1. La6InSb (P4/mmm): r2SCAN quadrupole coupling size (Sb) 20.1 MHz, highest NQR line (Sb) 6.02 MHz
2. TiSn2SSe5 (P3m1), cell parameters taken from HfSn2SSe5: BEEF-vdW mean electron effective mass 0.36 m_e
3. RbKPb2Sb2 (P3m1): r2SCAN+rVV10 shifted to the HSE06 gap refractive index at long wavelengths 3.46, electronic permittivity 12.0, refractive index at 589 nm 4.03, birefringence at long wavelengths 0.572, birefringence at 589 nm 1.667, onset of direct absorption at 1 per μm 0.82 eV
4. Cr2WF8 (P-1): r2SCAN+U and HSE06 highest polar longitudinal frequency 640 cm-1